| Crystal | Symmetry | Theory | QP energy gap at the vertex-corrected QSGW level [eV] | Minimum vertical gap E_g,dir at the vertex-corrected QSGW level [eV] |
|---|---|---|---|---|
| Sr2Mg2As2S | R-3m, #166 | QSGW with the vertex | 2.73 | 3.30 |